## MgBeHfS4 (Pnma)
r2SCAN results
cell volume V: 537.3 Å³
number of atoms in the cell: 28

## elpasolite-type NaK2GaF6 (Fm-3m)
MS1 results
unit cell volume (Z = 4): 569.4 Å³

## LuSbI6 (C2)
MACE-MPA-0+D3(BJ) (machine-learned potential) results
cell volume V (Z = 2): 648.9 Å³

## trigonal In2O5Zn2 (P-3m1, No. 164)
LDA results
conventional cell volume: 102.3 Å³
number of formula units Z: 1

## orthorhombic AlIr3Rh3Ti (Fmmm, No. 69)
PBEsol results
cell volume V: 883.6 Å³
number of atoms in the cell: 64

## rutile chromium(IV) oxide
r2SCAN results
remark: not the ground state
unit-cell volume (6 atoms): 56.90 Å³

## cubic CsLiO4Te (F-43m, No. 216)
PBEsol results
unit cell volume (Z = 4): 619.4 Å³
volume per atom: 22.12 Å³

## tetragonal CrCuPd6 (P4/mmm, No. 123)
PBEsol results
remark: not the ground state
volume of the unit cell: 111.7 Å³
number of formula units Z: 1

## monoclinic Ga4N3P (Cm, No. 8)
PBEsol results
volume of the conventional unit cell: 213.4 Å³
number of atoms in the cell: 16
volume per atom: 13.34 Å³

## tetragonal HfSnTiW (P4mm, No. 99)
SOGGA results
cell volume (Z = 1): 71.90 Å³

## tetragonal InO2SY (P4mm, No. 99)
PBEsol results
volume of the unit cell (Z = 1): 87.11 Å³
volume per atom: 17.42 Å³

## hexagonal MoTe8W3 (P-6m2, No. 187)
r2SCAN+rVV10 results
conventional cell volume (12 atoms): 308.3 Å³

## orthorhombic Ge4TiV (F222, No. 22)
TM results
unit cell volume (Z = 4): 354.8 Å³

## monoclinic barium tellurate (P21/c, No. 14)
r2SCAN results
volume of the unit cell: 406.1 Å³
number of atoms in the cell: 24
volume per atom: 16.92 Å³

## cubic perovskite cesium cadmium trichloride
CHGNet 0.3.0 (machine-learned potential) results
unit cell volume: 152.9 Å³
number of formula units Z: 1
volume per atom: 30.58 Å³

## tetragonal B15CaH2Nd2 (I4/mmm, No. 139)
r2SCAN results
cell volume V (80 atoms): 800.8 Å³

## trigonal CsF6HfRb (P3m1, No. 156)
PBE results
cell volume V: 177.1 Å³
number of atoms in the cell: 9

## monoclinic CoCuO6Se2 (P21/c, No. 14)
r2SCAN+U results
unit cell volume: 229.8 Å³
number of formula units Z: 2

## MgYAlPb2 (P3m1)
HSE06 results
volume of the conventional unit cell: 135.8 Å³
number of formula units Z: 1
volume per atom: 27.16 Å³

## monoclinic BaBe4F16Sr3 (Pm, No. 6)
r2SCAN results
cell volume V: 299.8 Å³
number of formula units Z: 1

## rhombohedral BiGeInTe4 (R3m, No. 160)
rVV10 results
cell volume V (hexagonal axes, Z = 3): 684.0 Å³

## tetragonal BCa2Pd6 (P4/mmm, No. 123)
r2SCAN results
conventional cell volume: 144.8 Å³
number of formula units Z: 1

## trigonal InSe3Sn (P-31m, No. 162)
r2SCAN+rVV10 results
cell volume V: 277.8 Å³
number of atoms in the cell: 10

## cubic BiPtSb (P213, No. 198)
PBEsol results
unit cell volume: 286.5 Å³
number of atoms in the cell: 12

## monoclinic CdFrI3 (C2/m, No. 12)
PBEsol results
cell volume V (20 atoms): 931.8 Å³

## Co6Mg3AlSi2 (Immm)
MS0 results
volume of the conventional unit cell (24 atoms): 274.9 Å³

## PdRu (C2/m)
PBEsol results
unit cell volume (8 atoms): 111.4 Å³
volume per atom: 13.92 Å³

## orthorhombic AgAuPd2W2 (Imma, No. 74)
EAM (force field) results
unit cell volume: 398.8 Å³
number of formula units Z: 4

## Ag2CaSiS4 (Pmn21)
LDA results
volume of the conventional unit cell: 344.6 Å³
number of atoms in the cell: 16

## In3PAsSb (Imm2)
BLYP results
conventional cell volume (Z = 2): 392.7 Å³

## monoclinic Co3Ni8 (C2/m, No. 12)
r2SCAN results
cell volume (Z = 2): 232.1 Å³

## rhombohedral Cu3Mg2O6Sb (R-3c, No. 167)
r2SCAN results
unit-cell volume (hexagonal axes): 852.5 Å³
number of formula units Z: 6